phonons alone in r2SCAN, at 300 K predicts that Mg₃Rh₄Al in I4₁/amd has an electron λ_mfp (300 K, r2SCAN, any SOC correction applied) of 19.8 nm and a phonon contribution to the electrical resistivity at 300 K of 5.26 μΩ-cm.